Computed values

Q: What does revTPSS give for Al2Ti2O7 (space group C2/c)?
A: The computed minimum direct band gap is 3.847 eV.

Q: What does PET-OMat-S (machine-learned potential) give for LiMg$_{2}$NS (space group P4/mmm)?
A: The cell volume per atom is 13.6 A^3/atom.